Computed values

NbPt₂ in Immm, under +4.5% shear between [100] and [001]; GGA-PBEsol; min. optical phonon freq. at Γ (imag. as negative): 105.5 cm⁻¹
hexagonal close-packed Al; r²SCAN; heat of formation: 0.04 eV atom⁻¹
Cd₂PI(102) slab in I4̄2d; r2SCAN+rVV10; E_surf: 0.49 J/m²
Be2Si2As3P in C2; r²SCAN; Pugh ratio (K/G): 1.31; compressional wave velocity: 6.89 km/s; transverse speed of sound: 4.23 km/s; average sound velocity: 4.67 km/s; Θ_D: 528 K; κ_L,min: 1.2 W/(m K)
NbIrCo₂ in P4/mmm, biaxial ε_∥ = -1.6%, (110) plane; PET-OMat-S (machine-learned potential); energy relative to the unstrained structure: 11.21 meV/atom; average of the two in-plane principal stresses (tension taken as positive): -8.666 GPa
Ag₁₂Au₆Al in R3̄; r²SCAN; mean Bader charge on silver atoms: 0.10 e; mean Bader charge on gold atoms: -0.49 e; mean Bader charge on aluminum atoms: 1.70 e
LaY₃O₆ in Ia3̄; r²SCAN; bulk modulus B: 143 GPa
CoC2O4·2H2O in C2/c; r2SCAN+U+rVV10; stiffness matrix element C11: 22.0 GPa; stiffness matrix element C12: 13.8 GPa; stiffness matrix element C13: 16.9 GPa; stiffness matrix element C22: 178 GPa; stiffness matrix element C23: 33.5 GPa; stiffness matrix element C33: 109 GPa
HfV₂C in Cmmm, at the lattice parameters of HfTi₂C; r²SCAN; spin polarization near the Fermi level: 25.85 %; max. atomic spin moment m_s: 0.359 μ_B
La₂RhCuZn₄(001) slab in Amm2, La termination above 2 Zn and Cu; r²SCAN; work function: 2.55 eV
Ba₂YGaS₅ in Cmc2₁; r2SCAN+rVV10; conduction-band effective mass along a: 0.19 m_e; m_e*[001]: 0.55 m_e; electron effective mass along b: 1.3 m_e
ZrRhGa in P6₃/mmc; vdW-DF-C09; heat of formation: -0.79 eV atom⁻¹
Cs₂In₂Bi₂O in C2/m; HSE06; calculated smallest direct gap: 0.91 eV; calculated SOC-corrected band gap: 0.33 eV; calculated smallest same-k valence-to-conduction gap with SOC: 0.33 eV
Si₂Te in P2/c; optB86b-vdW; density ρ: 4.03 g cm⁻³; signed distance to the hull of all other phases (positive above): 82 meV/atom; DOS(E_F): 0.11 per eV per atom
ordered Mg₀.₅Zn₀.₅O in P3m1; r²SCAN; ε_elec from r2SCAN: 3.44
PdGe2 in Pnnm, (010) surface; r2SCAN+rVV10; work function: 4.58 eV